{"compound": "Mg2Ge3O8", "space_group": "P6_3mc, No. 186", "method": "HSE06", "formation energy from the elements [eV/atom]": -2.05}
{"compound": "BaYAlTiO6", "space_group": "Cm", "method": "r2SCAN", "formation energy from the elements [eV/atom]": -3.44}
{"compound": "CaO2", "space_group": "Cmcm", "method": "r2SCAN", "formation energy from the elements [eV/atom]": -2.09, "measured": "CaO2 (I4/mmm): formation enthalpy = -659.4 kJ/mol (298 K)"}
{"compound": "HgAs2", "space_group": "C2/m, No. 12", "method": "r2SCAN+D4", "formation energy from the elements [eV/atom]": 0.01}